Calculated properties

With r2SCAN meta-GGA, we obtain for Ba4CaIr3O12 in C2/m a unit-cell volume of 588.4 Å³ and a number of atoms in the cell of 40.

With rVV10, we obtain for SnBrI in Pnma a cell volume (Z = 4) of 416.1 Å³.